Formula & Symmetry & Method & Result \\
\hline
LiCsS & No. 129 & r2SCAN & volume of the conventional unit cell 156.8 Å³; number of atoms in the cell 6; volume per atom 26.13 Å³ \\
BeAg2GeO4 & No. 7 & r2SCAN & volume of the conventional unit cell 190.7 Å³; number of formula units Z 2 \\